Computed values

When CaPtCuAl5 (Imm2) is calculated with DFT-r2SCAN, the interband ε2 (0.5 eV) is 27, the interband ε2 (0.75 eV) is 33, the interband ε2 (1 eV) is 32, the interband ε2 (1.25 eV) is 29, the interband ε2 (1.5 eV) is 25 and the interband ε2 (2 eV) is 27.
We ran DFT-r2SCAN on intermetallic BaIrGa3 (Pm-3m) and found that its interband ε2 (0.5 eV) is 26, its interband ε2 (0.75 eV) is 19, its interband ε2 (1 eV) is 14, its interband ε2 (1.25 eV) is 15, its interband ε2 (1.5 eV) is 11 and its interband ε2 (2 eV) is 16.
When scandium iridium silicide (Sc2IrSi2) (P4/mbm) is calculated with DFT-r2SCAN, the interband ε2 (0.5 eV) is 33, the interband ε2 (0.75 eV) is 23, the interband ε2 (1 eV) is 15, the interband ε2 (1.25 eV) is 12, the interband ε2 (1.5 eV) is 11 and the interband ε2 (2 eV) is 15.
When intermetallic ScMg2Pd3 (Cmmm) is calculated with DFT-r2SCAN, the interband ε2 (3 eV) is 9.2 and the interband ε2 (5 eV) is 6.5.